Crystal	Symmetry	Case	experiment	Theory	Remark	Result
Hf1 Si8 Ta2 Ti1	P2, #3	[001]–[010] shear strain: +6.75%	-	WC	-	calculated bandgap energy 0.00 eV
Na2AgPS4	Pmn21	-	-	r2SCAN meta-GGA	-	conduction-band density-of-states effective mass 2.2 mₑ; effective DOS Nc (T = 300 K) 7.9e+19 cm^-3; ΔE to next CB 0.08 eV; mh* 1.3 mₑ; valence band DOS mass 1.3 mₑ; 300 K effective density of valence-band states NV 3.9e+19 cm^-3
ordered Sr0.5Ca1.5Ge	Pmc2_1, #26	mobile holes (h⁺)	-	HSE06 with spin–orbit coupling	-	thermopower at 900 K for a doping level of 1e+18 cm⁻³ 259 μV/K; thermopower at 900 K for a doping level of 1e+19 cm⁻³ 434 μV/K; thermopower at 900 K for a doping level of 1e+20 cm⁻³ 250 μV/K; thermopower at 900 K for a doping level of 1e+21 cm⁻³ 104 μV/K
Ni1 Rh3 Y2	R-3m, #166	-	-	r2SCAN meta-GGA	-	Vzz(Rh) -7.26 ×10²¹ V/m²; asymmetry parameter of the electric field gradient at Rh 0.54
Nb1 Te4 Ti1	P2/m, #10	-	-	r2SCAN+rVV10	-	centre-to-centre layer separation in the crystal 6.76 Å; shortest interlayer contact distance d_min 3.89 Å
Mo1 Sc1 Tc3 Zr1	R3m, #160	-	-	r2SCAN meta-GGA	-	magnetic moment 0.00 μ_B/atom
In2 Pd3 Y1	Pnma, #62	-	-	r2SCAN meta-GGA	-	Vzz(Y) -3.82 ×10²¹ V/m²; asymmetry parameter of the electric field gradient at Y 0.85
Y2Te4O11	C2/c	electrons	-	HSE06 with spin–orbit coupling	-	maximum PF/τ at room temperature 11 ×10¹⁰ W/(m K² s); maximum PF/τ at 600 K 17 ×10¹⁰ W/(m K² s); maximum PF/τ at 900 K 20 ×10¹⁰ W/(m K² s)
Cl6 Na2 U1	P4_2/mnm, #136	-	-	r2SCAN+U	-	magnetic moment 0.22 μ_B/atom
MgYZn4	Immm	-	-	DFT (PBEsol)	-	lowest ω_opt(Γ) (< 0 if imaginary) -71.45 cm^-1
Heusler Fe2TiSn	Fm-3m	-	-	r2SCAN meta-GGA	-	bulk modulus B 132 GPa
Cu1 Gd1 O2	P6_3/mmc, #194	at p = 1.5 GPa	-	r2SCAN meta-GGA	-	lowest ω_opt(Γ) (< 0 if imaginary) 26.87 cm^-1
In1 La2 Ni2	Pbam, #55	isolated As solute atom	-	r2SCAN meta-GGA	it replaces Ni	ΔH_sol at saturation 0.95 eV; ΔV 9.5 Å³ per solute atom
platinum monobismuthide (PtBi)	P6_3/mmc, #194	cell parameters taken from PtSb	unstrained PtBi (B8_1, P63/mmc): band gap 0 eV (a metal, no gap)	r2SCAN meta-GGA	-	calculated bandgap energy 0.00 eV
amorphous tin-selenium (15 at.% Sn and 85 at.% Se)	-	-	-	r2SCAN+rVV10	a learned potential made the glass; this method failed its lab check; its conductivities tend to be low	kAF (T = 600 K) 0.129 W m⁻¹ K⁻¹
LaPtAg	Cmcm	-	-	r2SCAN meta-GGA	-	N(EF) 0.51 per eV per atom